formula	method	remark	result
InP(111)B/SrCaGe(001) interface	r2SCAN+rVV10	-	work of separation 1.53 J/m²; shortest distance across 2.54 Å; interface dipole 1.31 eV
Al(110)/AlAs(110) interface	r2SCAN+rVV10	this method failed a lab check: work of separation	work of separation 1.15 J/m²
Fm-3m Ca(110) on Cmce BaSiN2(010)	r2SCAN+rVV10	this method failed a lab check: work of separation	work of separation 0.674 J/m²
CuAlTe$_{2}$(103)/NiBr$_{2}$(0001) interface, coincidence cell 2	r2SCAN+rVV10	-	work of separation 0.152 J/m²; shortest distance across 3.65 Å; interface dipole -0.0762 eV
Fd-3m TiW(100) [bcc (100)] on Pm-3m BaSnO3(100)	r2SCAN+rVV10	this method failed a lab check: work of separation	work of separation 3.48 J/m²
AlN(11$\bar{2}$0)/IrF$_{3}$(01$\bar{1}$2) interface	r2SCAN+rVV10	-	work of separation 2.34 J/m²; shortest distance across 1.80 Å; interface dipole -1.57 eV
TaAs$_{2}$(20$\bar{1}$)/Li$_{2}$S(111) interface	r2SCAN+rVV10	this method failed a lab check: work of separation	work of separation 0.39 J/m²
RbCl(100)/InGaSb$_{2}$(100) [zincblende (110)] interface, coincidence cell 3	r2SCAN+rVV10	-	work of separation 0.199 J/m²; shortest distance across 2.77 Å; interface dipole -1.17 eV
TiRu(110)/tetragonal ZrO$_{2}$(100) interface	r2SCAN+rVV10	this method failed a lab check: work of separation	work of separation 2.07 J/m²
tetragonal MoO$_{2}$(001)/Nb$_{5}$Si$_{3}$(100) interface, coincidence cell 3	r2SCAN+rVV10	-	work of separation 2.97 J/m²; shortest distance across 1.98 Å; contact potential 0.925 eV
HfC(100)/Ga(001) interface	r2SCAN+rVV10	-	work of separation 1.71 J/m²; shortest distance across 2.04 Å; contact potential -0.0239 eV
I41/amd Sn(110) on Immm V3B4(110), fit 4	r2SCAN+rVV10	-	work of separation 2.37 J/m²; shortest distance across 2.37 Å; contact potential -0.321 eV